Computed values

[DFT (r2SCAN)] In3Pd4Co (space group #10): unit cell volume = 131.9 Å³, number of formula units Z = 1
[DFT (LDA)] Bi2Ca2RbCs (space group #99): unit cell volume = 242.8 Å³, number of atoms in the cell = 6
[SevenNet-l3i5 (machine-learned potential)] Ru2Co2GeSi (space group #99): unit-cell volume = 81.86 Å³, number of atoms in the cell = 6
[DFT (r2SCAN)] Ca2Sb2O7 (space group Fd-3m): cell volume (Z = 8) = 1107 Å³
[DFT (r2SCAN)] Hf4CN2 (space group C2/m): conventional cell volume (14 atoms) = 189.8 Å³
[PBE+D3(BJ)] GeSiCSn (space group P3m1): unit cell volume (4 atoms) = 74.44 Å³
[PET-OMAD-S (machine-learned potential)] BiCs (space group #123): volume of the conventional unit cell (Z = 1) = 76.00 Å³
[PET-OMat-S (machine-learned potential)] Ca6Sr (space group #148): unit cell volume (hexagonal axes, Z = 3) = 917.3 Å³